Computed values

Li$_{16}$Zn$_8$Al$_{16}$Se$_{37}$S$_2$ (#1), (100) facet by r2SCAN+rVV10 → surface energy σ 0.68 J m-2
tetragonal samarium cobalt boride SmCo2B2 (I4/mmm) by r²SCAN → ħω_p 4.16 eV, rms band velocity at the Fermi level 4.98 ×10⁵ m/s, interconnect figure of merit ρλ 14.6 ×10⁻¹⁶ Ω m², min. plasma freq. 3.77 eV, maximum plasma frequency 4.86 eV, ρλ product along the best axis 10.3 ×10⁻¹⁶ Ω m²